DFT results

monoclinic AlGa3O6 (Cm) by PET-MAD-S 1.6 (machine-learned potential) => volume of the conventional unit cell 203.5 Å³, number of formula units Z 2